Calculated properties

Formula & Space group & System & Method & Remark & Result \\
\hline
YBiO₄ & C2/c, No. 15 & calculated at 600 K & DFT-r2SCAN & - & a-axis lattice thermal conductivity of a single 100 nm grain 2.2 W m⁻¹ K⁻¹; phonon thermal conductivity in the b direction inside one 100 nm grain 1.6 W m⁻¹ K⁻¹; intragrain lattice thermal conductivity along c for a grain size of 100 nm 2.2 W m⁻¹ K⁻¹ \\
GeO2 & - & S migration by the interstitial mechanism, α-quartz, charge +2 & CCSD(T) embedded in RPA+ & this method missed its lab check & E_mig for diffusion in three dimensions 1.25 eV \\
film of MgGeN₂ (010) on Cu₂ZnSnS₄ (001), coincidence cell 3 & - & - & r2SCAN+rVV10 & - & W_sep 1.81 J/m^2; shortest interfacial contact distance 1.88 Å; interface dipole potential step ΔV 0.178 eV \\
NaLi₃C₂O₆ & P3̄m1, No. 164 & - & SevenNet-l3i5+D3(BJ) (machine-learned potential) & doubtful: the cell and its end members may not have kept one structure & E_mix (ref. Na₂CO₃ and Li₂CO₃, both P63/mmc) 42.91 meV/atom \\
MgPt₅Ge(112) surface & P4/mmm, No. 123 & terminated by 2 Pt, with MgPtGe beneath & DFT-r2SCAN & - & isotropic part of the surface stress tensor (positive for tension) 2.4 N/m \\
VCo₇ & Fm3̄m, No. 225 & - & DFT-r2SCAN & metallic, and in good metals electrons carry most of the heat & K/G 1.72; longitudinal sound velocity v_L 6.04 km s⁻¹; shear sound velocity 3.45 km s⁻¹; mean sound velocity v_m 3.84 km s⁻¹; T_D 514 K; amorphous limit of the lattice thermal conductivity 1.5 W m⁻¹ K⁻¹ \\
ScNi4B & P6/mmm & - & DFT-r2SCAN & - & bare intraband plasma frequency ħω_p 3.86 eV; smallest principal Drude plasma energy ħω_p 2.98 eV; lowest plasmon energy 14.50 eV; Q_LSP (−ε′/ε″) at 633 nm 0.33; opaque-surface solar absorptance α_sol 35 %; fraction of daylight transmitted by a 10-nm-thick film 20 % \\
C11H15ClN2O2 & P21/m & - & DFT-HSE06 & - & computed E_g 2.5 eV \\
La₃Fe₂Sn₇ & Cmmm, No. 65 & - & DFT-r2SCAN & - & La 5d orbital occupancy per atom 2.2; La 5d-band center vs. E_F (occupied states) -2.42 eV; La 4f orbital occupancy per atom 0.2; La 4f-band center vs. E_F (occupied states) -1.37 eV; Fe 3d orbital occupancy per atom 6.8; Fe 3d-band center vs. E_F (occupied states) -2.55 eV \\
AgAl₃As₂Te₂ & P4̄m2, No. 115 & - & PBEsol, with HSE06's band energies & - & acoustic phonon contribution to electron resistivity (to the nearest 5%) 15 %; electron transport lifetime τ_tr 47 fs; electron mobility along the highest-mobility axis (full matrix elements) 280 cm²/(V s); magnitude of the Seebeck coefficient at an electron concentration of 10¹⁸ cm⁻³ in that model 420 uV/K; electron density-of-states effective mass (HSE06) 0.81 mₑ; basal-plane electron mobility (tetragonal, trigonal or hexagonal crystal) 280 cm²/(V s) \\
TlGeI₃ & Pnma, No. 62 & - & r2SCAN+rVV10 & - & m*_DOS (electrons) 0.63 mₑ; effective density of states in the conduction band at 300 K 1.2e+19 cm⁻³; energy separation to the next conduction band 0.00 eV; effective mass of a hole (m*_h) 0.96 mₑ; hole DOS effective mass 1.3 mₑ; effective valence band density of states (300 K) 3.9e+19 cm⁻³ \\
La₃Ni₂Ir₇ & R3̄m, No. 166 & - & DFT-r2SCAN & - & N(E_F) with SOC 0.89 per eV per atom; atomization energy per atom with SOC 6.07 eV/atom \\
TiMnRu₂ & P4/mmm, No. 123 & - & DFT-r2SCAN & - & volume magnetization μ_0M 0.69 T; spin polarization at the Fermi level 58 % \\
CsTi3O(PO4)(P2O7)2 & Cm & - & DFT-r2SCAN & - & main Raman peak position 1044 cm^-1; area % of the strongest Raman peak 15; scattering efficiency of the most intense Raman band 130 ×10⁻⁹ per cm per sr; Raman scattering efficiency dS/dΩ summed over all modes 870 ×10⁻⁹ per cm per sr; average electronic dielectric constant 3.20 \\
Mg₉LaRh₃ & P1̄, No. 2 & Rh_{Mg} (q = 0) center (next to 8 Mg and 2 Rh), 26-atom simulation cell & MS-B86bl & - & N(E) within ~0.4 eV of E_F 0.654 states/eV per atom \\
LaMnCuP₂ & F222, No. 22 & - & DFT-PBEsol & - & E_f -0.9 eV/atom \\